crystal & symmetry & theory & result \\
\hline
trigonal CaLa₂In₃ & P-3m1, no. 164 & DFT-r2SCAN & unscreened free-carrier plasma energy ħω_p 3.21 eV; lowest principal unscreened plasma frequency 3.16 eV; lowest plasmon energy ħω_pl 10.20 eV; plasmonic quality factor −ε_1/ε_2 at 633 nm 0.18; solar absorptance α_s (opaque) 39 %; fraction of daylight transmitted by a 10-nm-thick film 21 % \\
trigonal Pd₂InSe₃ & P-3m1, no. 164 & DFT-r2SCAN & unscreened free-carrier plasma energy ħω_p 3.04 eV; lowest principal unscreened plasma frequency 2.59 eV; lowest plasmon energy ħω_pl 16.94 eV; solar absorptance α_s (opaque) 44 %; fraction of daylight transmitted by a 10-nm-thick film 23 %; width of the hyperbolic frequency range 0.00 eV \\
tetragonal La₂Cu₂Al & P4/mbm, no. 127 & DFT-r2SCAN & unscreened free-carrier plasma energy ħω_p 3.36 eV; lowest principal unscreened plasma frequency 3.12 eV; lowest plasmon energy ħω_pl 12.17 eV; plasmonic quality factor −ε_1/ε_2 at 633 nm 0.11; solar absorptance α_s (opaque) 40 %; fraction of daylight transmitted by a 10-nm-thick film 26 % \\
cubic TiPtZnAl & F-43m, no. 216 & DFT-r2SCAN & unscreened free-carrier plasma energy ħω_p 4.08 eV; lowest plasmon energy ħω_pl 15.38 eV; solar absorptance α_s (opaque) 50 %; fraction of daylight transmitted by a 10-nm-thick film 28 %; average imaginary part of the interband relative permittivity (800–2500 nm) 14 \\
orthorhombic Nb₅Ag & Cmmm, no. 65 & DFT-r2SCAN & unscreened free-carrier plasma energy ħω_p 5.04 eV; lowest principal unscreened plasma frequency 4.78 eV; lowest plasmon energy ħω_pl 13.17 eV; plasmonic quality factor −ε_1/ε_2 at 633 nm 0.36; solar absorptance α_s (opaque) 32 %; fraction of daylight transmitted by a 10-nm-thick film 17 % \\
monoclinic Ir₂Al₈Ge & C2/m, no. 12 & DFT-r2SCAN & unscreened free-carrier plasma energy ħω_p 4.18 eV; lowest principal unscreened plasma frequency 3.78 eV; lowest plasmon energy ħω_pl 18.55 eV; solar absorptance α_s (opaque) 45 %; fraction of daylight transmitted by a 10-nm-thick film 14 %; width of the hyperbolic frequency range 0.00 eV \\
tetragonal Sr₂Al₇Si & P-4m2, no. 115 & DFT-r2SCAN & unscreened free-carrier plasma energy ħω_p 4.62 eV; lowest principal unscreened plasma frequency 1.46 eV; lowest plasmon energy ħω_pl 13.05 eV; solar absorptance α_s (opaque) 38 %; fraction of daylight transmitted by a 10-nm-thick film 14 %; width of the hyperbolic frequency range 0.33 eV \\
trigonal Mg₆PdAg₂ & P-3m1, no. 164 & DFT-r2SCAN & unscreened free-carrier plasma energy ħω_p 7.34 eV; lowest principal unscreened plasma frequency 6.99 eV; lowest plasmon energy ħω_pl 9.89 eV; plasmonic quality factor −ε_1/ε_2 at 633 nm 0.93; solar absorptance α_s (opaque) 21 %; fraction of daylight transmitted by a 10-nm-thick film 22 % \\